formula & space group & method & result \\
\hline
tetragonal Be$_{2}$KP$_{2}$ & I4/mmm & r²SCAN & unit cell volume (Z = 2) 174.8 Å³ \\
hexagonal Nb$_{3}$SeS$_{3}$ & P6$_{3}$/m & r2SCAN+D4 & unit cell volume (14 atoms) 284.9 Å³ \\
Ni2AsBr & P-6m2 & PBEsol & unit cell volume (4 atoms) 63.03 Å³ \\
rhombohedral AgRh$_{3}$La$_{2}$ & R$\bar{3}$m & PET-MAD-S 1.6 (machine-learned potential) & unit cell volume (hexagonal axes) 351.7 Å³; number of formula units Z 3 \\
tetragonal Sn$_{2}$ZrHfSr$_{4}$O$_{12}$ & I4/m & PBEsol & unit cell volume (40 atoms) 538.7 Å³ \\
rhombohedral Sn$_{2}$Zn$_{4}$SiGeO$_{12}$ & R3 & MACE-MPA-0 (machine-learned potential) & unit cell volume (hexagonal axes) 630.3 Å³; number of formula units Z 3; volume per atom 10.51 Å³ \\
triclinic Hf$_{2}$SiGeO$_{8}$ & P$\bar{1}$ & SevenNet-0 (machine-learned potential) & unit cell volume 128.0 Å³; number of formula units Z 1 \\
cubic CaBaCs$_{2}$H$_{6}$ & Fm$\bar{3}$m & r²SCAN & unit cell volume 922.4 Å³; number of formula units Z 4; volume per atom 23.06 Å³ \\
trigonal Pa$_{2}$CeK$_{3}$O$_{9}$ & P$\bar{3}$m1 & r²SCAN & unit cell volume 248.6 Å³; number of formula units Z 1 \\
trigonal Sn$_{3}$SbAs & P3m1 & r2SCAN+rVV10 & unit cell volume (15 atoms) 404.1 Å³; volume per atom 26.94 Å³ \\
tetragonal Gd$_{2}$NClI$_{2}$ & P$\bar{4}$m2 & PBEsol & unit cell volume (Z = 1) 154.9 Å³ \\
Hf2Mn3Ir & R-3m & r²SCAN & unit cell volume (hexagonal axes) 286.2 Å³; number of atoms in the cell 18; volume per atom 15.90 Å³ \\
orthorhombic PtRu$_{3}$ & Pmm2 & r²SCAN & unit cell volume (Z = 1) 55.76 Å³ \\
monoclinic TcVKO$_{5}$ & C2/c & r2SCAN+U & unit cell volume 436.8 Å³; number of formula units Z 4; volume per atom 13.65 Å³ \\
tetragonal MnNaSbO$_{4}$ & P4/nmm & r2SCAN+U & unit cell volume (14 atoms) 180.7 Å³ \\
cubic Pd$_{20}$Pm$_{3}$P$_{6}$ & Fm$\bar{3}$m & r²SCAN & unit cell volume (116 atoms) 1840 Å³ \\
monoclinic Rh$_{4}$IrCo$_{3}$Ti$_{4}$ & P2/c & r²SCAN & unit cell volume (24 atoms) 321.4 Å³; volume per atom 13.39 Å³ \\
KNiIO6 & P312 & r2SCAN+U & unit cell volume (9 atoms) 129.1 Å³ \\
tetragonal Cd$_{4}$S$_{2}$SeTe & P$\bar{4}$m2 & r2SCAN+D3(BJ)-ATM & unit cell volume 225.2 Å³; number of formula units Z 1 \\
Rb2Sr2GeNb2O10 & I4mm & r²SCAN & unit cell volume 481.1 Å³; number of atoms in the cell 34 \\
cubic Pb$_{2}$SSe & Fd$\bar{3}$m & PET-OMAD-S (machine-learned potential) & unit cell volume (64 atoms) 1731 Å³; volume per atom 27.05 Å³ \\
monoclinic HfSn$_{2}$GeAs$_{4}$ & Cm & r²SCAN & unit cell volume (Z = 2) 466.9 Å³ \\
K2Ge2O3 & I213 & r²SCAN & unit cell volume (28 atoms) 514.4 Å³ \\
monoclinic BiAs$_{3}$Se$_{6}$ & P2$_{1}$/m & PBEsol & unit cell volume (20 atoms) 494.1 Å³; volume per atom 24.70 Å³ \\
Zr2Ti2PdPt3Si4 & Fmm2 & PBEsol & unit cell volume (Z = 4) 843.2 Å³; volume per atom 17.57 Å³ \\
triclinic C$_{6}$H$_{14}$Cl$_{3}$N$_{2}$NaO$_{8}$ & P$\bar{1}$ & r2SCAN+rVV10 & unit cell volume 707.2 Å³; number of atoms in the cell 68; volume per atom 10.40 Å³ \\
hexagonal SnSeTe & P$\bar{6}$m2 & PBE+D3(BJ) & unit cell volume (6 atoms) 164.0 Å³ \\
rhombohedral MnSr$_{2}$Br$_{6}$ & R$\bar{3}$ & r2SCAN+rVV10 & unit cell volume (hexagonal axes) 862.6 Å³; number of atoms in the cell 27 \\
tetragonal LuOBr & P4/nmm & r2SCAN+D3(BJ)-ATM & unit cell volume (Z = 2) 117.9 Å³ \\
trigonal CoIrRu & P3m1 & PBEsol & unit cell volume (Z = 2) 76.48 Å³ \\
cubic HgNb$_{3}$ & Pm$\bar{3}$n & HISS & unit cell volume 144.9 Å³; number of formula units Z 2 \\
tetragonal Al$_{5}$Co$_{4}$Fe & P4/mmm & r²SCAN & unit cell volume (Z = 1) 113.1 Å³ \\